Task: estimate the DFT-r2SCAN result for Ho5Ge3C in No. 193.
Answer: ratio of absorption cross-section to particle volume for a small sphere suspended in water at wavelengths of 400 to 700 nm 15 μm²/μm³ and ratio of absorption cross-section to particle volume for a small sphere suspended in water at wavelengths of 700 to 1350 nm 6.3 μm²/μm³

Q: What does DFT-r2SCAN give for monazite-type CaSO4?
A: The E(VB) − E(VB−1) is 0.00 eV.

Q: What does DFT-r2SCAN give for RbLu(CO3)2 in No. 15?
A: The C–O nearest-neighbor distance is 1.26 angstrom, the Lu–O nearest-neighbor distance is 2.25 angstrom and the Rb–O nearest-neighbor distance is 2.85 angstrom.

Task: estimate the DFT-r2SCAN result for LaMg4Ni in Pmma.
Answer: La 5d partial density of states at the Fermi level per eV per La atom 1.58, La 4f partial density of states at the Fermi level per eV per La atom 0.11 and Ni 3d partial density of states at the Fermi level per eV per Ni atom 0.48

Task: estimate the HSE06+D3 result for C2H9N4O4As in No. 9 (on the lattice of C2H9N4O4P).
Answer: calculated direct band gap 6.502 eV

Q: What does r2SCAN+U give for BaAlCr2O8 in No. 1?
A: The occupation n_2p per O atom is 4.8 and the normalized first moment of the occupied O 2p projected density of states about the VBM is -4.54 eV.

Task: estimate the DFT-r2SCAN result for MgIr2Al2 in No. 127.
Answer: magnitude of CQ(Al) 6.25 MHz and highest zero-field quadrupole resonance frequency of the Al nuclei 1.72 MHz

Q: What does r2SCAN with HSE06 band edges give for V on Ta's site in Ta2Pt3Se8 in Pbam?
A: The number of unpaired electrons in the 0 charge state is 0.00 and the number of unpaired electrons in the -1 charge state is 1.